Simulation summary

Q: What does r2SCAN give for AgB5S8 [Imm2]?
A: The calculated density is 3.34 g cm⁻³, the decomposition energy (negative if stable) is 164 meV/atom and the cohesive energy of the solid is 4.38 eV per atom.

Task: estimate the PBE result for Al2FeRbF9 [Cmmm, No. 65].
Answer: calculated density 3.47 g cm⁻³, decomposition energy (negative if stable) 12 meV/atom and cohesive energy of the solid 4.84 eV per atom